Computed values

Compound & Symmetry & Functional & Result \\
\hline
V$_2$Fe & P$\bar{3}$m1 & HISS+SOC & unit cell volume (6 atoms) 70.19 Å³; volume per atom 11.70 Å³ \\
Na$_2$PdAs$_2$ & Cmcm & r²SCAN+rVV10 & unit cell volume 446.0 Å³; number of formula units Z 4 \\
La2Zn2AsP & C2/m & PET-OMat-S (machine-learned potential) & unit cell volume 527.6 Å³; number of formula units Z 4 \\
ordered Hg$_{0.25}$Cd$_{0.75}$S$_{0.5}$Se$_{0.5}$ & Pmm2 & PBEsol+D3(BJ) & unit cell volume (8 atoms) 208.4 Å³; volume per atom 26.05 Å³ \\
MoNi$_5$ & P$\bar{6}$2m & r²SCAN & unit cell volume 67.08 Å³; number of atoms in the cell 6; volume per atom 11.18 Å³ \\
Ni$_6$GaSi & Fm$\bar{3}$m & r²SCAN & unit cell volume 343.0 Å³; number of formula units Z 4 \\
ordered Mg$_{0.125}$Zn$_{0.875}$O & Cm & PBEsol & unit cell volume (32 atoms) 379.5 Å³ \\
C13H8BrClFNO & P-1 & r²SCAN+rVV10 & unit cell volume (Z = 2) 586.6 Å³; volume per atom 11.28 Å³ \\
KRbNa2ZrTe4 & P2 & SG4 & unit cell volume (9 atoms) 376.7 Å³ \\
TaW & Pm$\bar{3}$m & EAM (force field) & unit cell volume (Z = 1) 33.55 Å³; volume per atom 16.77 Å³ \\
In3GaTe4 & I-42m & PET-OMAD-S (machine-learned potential) & unit cell volume 472.9 Å³; number of formula units Z 2 \\
Cu$_2$HgSnSeTe$_3$ & Cm & PBEsol & unit cell volume 449.2 Å³; number of formula units Z 2 \\